DFT-HSE06 gives Cs3NbF6 [P-1] a calculated direct band gap of 2.38 eV.
r²SCAN+rVV10 predicts that Li4CdIn3 [P-4m2] has a K_0 of 42 GPa.
DFT-r2SCAN gives Sc2Ni3B6 [Cmmm] an unscreened free-carrier plasma energy ħω_p of 3.56 eV, a lowest unscreened intraband plasma energy over electric-field directions of 2.92 eV, a first (lowest) plasmon energy of 9.95 eV, a −ε_1/ε_2 at 633 nm of 0.15, a total solar absorptance of an opaque surface of 43 % and a daylight transmittance of a 10 nm film of 26 %.
r²SCAN with HSE06 band edges gives interstitial Cu (Cu_i) in La3Cu3Sb4 [I-43d] (at the allowed chemical potentials that minimize its formation energy) a defect formation enthalpy with the Fermi energy at midgap of 1.28 eV.
DFT-r2SCAN predicts that Ba5PdAu4 [P4/mmm] has an optical absorption per unit volume of a small spherical particle in water between 400 and 700 nm of 28 μm²/μm³ and an optical absorption per unit volume of a small spherical particle in water between 700 and 1350 nm of 14 μm²/μm³.
DFT-r2SCAN predicts that Pd2PtGe [P4/mmm] has a CIE L* of 85, a CIELAB a* of 0.00, a CIELAB b* of 1 and a CIE 1976 a,b chroma of 1.
DFT-HSE06 predicts that full-Heusler MnCo2Al (remark: doubtful) has an aggregate compressional wave velocity V_P of 5.527 km/s, an aggregate shear-wave velocity V_S of 3.426 km/s and a Debye temperature Θ_D from the average sound velocity of 473.1 K.
DFT-r2SCAN gives Pd2Au6Bi [C2/m] a volume of 18.0 Å³ per atom.
r²SCAN+rVV10 predicts that Ca3Al2Sb4 [Pnnm] has a C44 of 40.9 GPa, a C55 of 26.5 GPa and a C66 of 20.2 GPa.
DFT-r2SCAN predicts that Ni4Cu4Ga [I4/mmm] has a g(E_F) of 0.53 per eV per atom.
DFT-r2SCAN gives Nb4Pt [C2/m] an enthalpy of formation of -0.26 eV/atom.
DD-RSH-CAM predicts that N incorporated on the Se sublattice (N_Se) in Dy3CuGeSe7 [P6_3] (6c site (0.09, 0.57, 0.75)) (remark: further charges may be stable; 4f levels left out) has an acceptor ionization energy (0/-) of 0.51 eV and a (0/-) acceptor level below the conduction band of 1.77 eV.
r²SCAN with HSE06 band edges predicts that a Zn-site vacancy (V_Zn) in double perovskite La2ZnPtO6 (remark: further charges may be stable) has a zero-phonon line energy E_ZPL for capture of an electron by the defect with charge -1 of 2.77 eV, a Franck–Condon shift for electron capture at charge -1 of 0.63 eV, an average phonon energy for electron capture in charge state -1 of 63 meV, a S (Huang–Rhys, lower bound) for e⁻ capture at q = -1 of 10.0, a classical energy barrier to non-radiative electron capture by the defect in charge state -1 of 1.81 eV and an emission peak energy for radiative electron capture in charge state -1 of 2.14 eV.
r²SCAN and HSE06 gives CuGeTeO6 [C2/c] a highest polar longitudinal optical phonon frequency of 764 cm^-1.
DFT-r2SCAN gives LaY3Co8P8 [P4/mmm] an E_F-referenced center of mass of the occupied Co 3d partial DOS of -2.31 eV, a number of electrons in occupied 3p states per P atom of 3.7 and an E_F-referenced center of mass of the occupied P 3p partial DOS of -5.02 eV.
DFT-r2SCAN predicts that Li4Al3Te6I [R3] has a volume of 30.4 Å³ per atom.